DFT results

With r2SCAN+rVV10 with HSE06 band edges, we obtain for P21/m V2O5(001) on Fm-3m Xe(100) a valence offset (film less substrate) of -1.75 eV and a conduction offset (film less substrate) of -5.88 eV. With DFT (PBEsol), we obtain for ZnHfN2 [P3m1] (+4.5% uniaxial strain along [0001]) a volume of 12.3 Å³ per atom.